ZnSnSb2 [I-42d] was studied in WC, where its volume of the unit cell (16 atoms) equals 493.1 Å³.
SbH [C2/m] was studied in r²SCAN+rVV10, where its volume of the unit cell equals 214.8 Å³, its number of atoms in the cell equals 8 and its volume per atom equals 26.85 Å³.
SiSn [P63mc] was studied in GFN1-xTB (tight binding), where its volume of the conventional unit cell equals 110.0 Å³ and its number of formula units Z equals 2.
Mn3Si4 [I4/mmm] was studied in DFT (PBEsol), where its unit cell volume equals 151.8 Å³, its number of formula units Z equals 2 and its volume per atom equals 10.85 Å³.
rock salt strontium sulphide [Fm-3m] was studied in WC, where its unit cell volume (Z = 4) equals 214.2 Å³ and its volume per atom equals 26.78 Å³.
Within MACE-MPA-0+D3(BJ) (machine-learned potential), Ba2Sr2Hf3ZrO12 [P-1] is found to have a unit cell volume of 286.2 Å³ and a number of formula units Z of 1.
Ba2PI [R-3m] was studied in r2SCAN meta-GGA, where its conventional cell volume (hexagonal axes) equals 489.7 Å³ and its number of atoms in the cell equals 12.
TcV2 [I4/mmm] was studied in r2SCAN meta-GGA, where its unit cell volume equals 80.46 Å³ and its number of formula units Z equals 2.
Cu3AgO4 [P2/m] was studied in HSE06 hybrid DFT, where its unit-cell volume equals 187.5 Å³, its number of atoms in the cell equals 16 and its volume per atom equals 11.72 Å³.
Within HSE06 hybrid DFT, Cd4AsPAt2 [I-4] is found to have a unit cell volume of 553.1 Å³ and a number of formula units Z of 2.
In3AlSb4 [R3m] was studied in PET-MAD-S 1.6 (machine-learned potential), where its volume of the unit cell (hexagonal axes) equals 805.0 Å³ and its number of formula units Z equals 3.
PtNiSi [Pnma] was studied in r2SCAN meta-GGA, where its unit cell volume (Z = 4) equals 151.1 Å³ and its volume per atom equals 12.59 Å³.
Within DFT (PBE), PbHgSSe [P3m1] is found to have a volume of the conventional unit cell (Z = 1) of 136.3 Å³.
Within r2SCAN meta-GGA, AgCoTi6 [I4/mmm] is found to have a unit cell volume of 255.3 Å³, a number of atoms in the cell of 16 and a volume per atom of 15.96 Å³.
Within DFT (PBE), A15 Mo3Pt [Pm-3n] is found to have a cell volume of 125.7 Å³, a number of formula units Z of 2 and a volume per atom of 15.71 Å³.
Within r²SCAN+D3(BJ), gray arsenic is found to have a conventional cell volume (hexagonal axes) of 129.2 Å³, a number of atoms in the cell of 6 and a volume per atom of 21.53 Å³.
ReB [Pmma] was studied in DFT (PBE), where its cell volume V (Z = 2) equals 43.12 Å³ and its volume per atom equals 10.78 Å³.
Fe5Ni [Cmmm] was studied in SevenNet-l3i5 (machine-learned potential), where its volume of the unit cell (12 atoms) equals 140.4 Å³ and its volume per atom equals 11.70 Å³.
InNi2La2 [P4/mbm] was studied in r2SCAN meta-GGA, where its cell volume (10 atoms) equals 225.0 Å³.
Within r²SCAN+rVV10, Mg2SrN2 [P-3m1] is found to have a cell volume (Z = 1) of 71.15 Å³.
Within DFT (PBEsol), ZrSiC2 [P63mc] is found to have a unit cell volume of 104.9 Å³ and a number of atoms in the cell of 8.
AlTiCe2O6 [R-3] was studied in HISS, where its unit cell volume (hexagonal axes) equals 342.8 Å³ and its number of formula units Z equals 3.
SbAsTe3 [R3m] was studied in rev-vdW-DF2, where its unit cell volume (hexagonal axes) equals 456.0 Å³, its number of formula units Z equals 3 and its volume per atom equals 30.40 Å³.
MgZn2SSe2 [Cmc21] was studied in DFT (PBEsol), where its cell volume equals 539.0 Å³ and its number of formula units Z equals 4.
LaSrN2 [C2/m] was studied in r2SCAN meta-GGA, where its volume of the unit cell (Z = 4) equals 317.8 Å³.
Within DFT (PBEsol), Rh2Ni3 [R-3m] is found to have a unit-cell volume (hexagonal axes) of 178.7 Å³ and a number of atoms in the cell of 15.
Al2LaGe2 [P-3m1] was studied in DFT (PBEsol), where its cell volume V (5 atoms) equals 110.0 Å³.
Within Tersoff (force field), open-framework Si (Si24) [Cmcm] is found to have a volume of the conventional unit cell (24 atoms) of 527.6 Å³ and a volume per atom of 21.98 Å³.
VCaNO2 [I4/mcm] was studied in DFT-LDA, where its cell volume equals 204.1 Å³ and its number of formula units Z equals 4.
fluorite cadmium(II) fluoride [Fm-3m] was studied in DFT (PBEsol), where its unit-cell volume equals 157.1 Å³ and its number of atoms in the cell equals 12.
Within DFT (PBEsol), Ga2Hf [Cmmm] is found to have a volume of the conventional unit cell (Z = 4) of 204.9 Å³.
PtNi3Ti4Si4 [P-43m] was studied in DFT (PBE), where its volume of the unit cell (12 atoms) equals 181.6 Å³.